crystal & space group & theory & colour CIELAB (L*) & colour CIELAB (a*) & colour CIELAB (b*) & colour CIELAB (C*) \\
\hline
YScAg4 & P4/mmm & r2SCAN & 77 & -5 & 6 & 8 \\
rhombohedral CaIn2N2 (calcium indium nitride) & #166 & r2SCAN & 67 & -1 & 10 & 10 \\
CaRh2Al9 & I41/amd & r2SCAN & 82 & 0.00 & 0.00 & 0.00 \\
tetragonal SrCa4La intermetallic & #123 & r2SCAN & 86 & -3 & 8 & 9 \\
tetragonal ScRhPt6 intermetallic & #123 & r2SCAN & 84 & -3 & 0.00 & 3 \\
tetragonal MgZr3Cu4 intermetallic & #139 & r2SCAN & 73 & 1 & 2 & 2 \\
tetragonal Mg4NiZn intermetallic & #140 & r2SCAN & 88 & 0.00 & -1 & 1 \\
orthorhombic CaYAl6 intermetallic & #25 & r2SCAN & 85 & 0.00 & 0.00 & 0.00 \\
tetragonal LaCr2Si2C & #123 & r2SCAN & 75 & 0.00 & 1 & 2 \\
tetragonal Y3Ni4B4N3 & #139 & r2SCAN & 69 & -2 & 3 & 3 \\
cubic TbBe13 intermetallic & #226 & r2SCAN & 74 & 0.00 & 4 & 4 \\
tetragonal Hf3Au4 intermetallic & #139 & r2SCAN & 75 & 1 & -3 & 4 \\